Simulation summary

Crystal & Symmetry & Method & Result \\
\hline
YZr2Rh3 intermetallic & P4/mmm & GGA-PBEsol & volume of the unit cell (6 atoms) 108.3 Å³ \\
NiCu2Pt intermetallic & P4/mmm & GGA-PBEsol & unit cell volume 48.32 Å³; number of formula units Z 1; volume per atom 12.08 Å³ \\
SnSi3CGe3 & Cm & PET-MAD-S 1.6 (machine-learned potential) & cell volume V 314.2 Å³; number of formula units Z 2; volume per atom 19.64 Å³ \\
Hg3S2Te & I-4m2 & r²SCAN & conventional cell volume 349.4 Å³; number of formula units Z 2; volume per atom 29.11 Å³ \\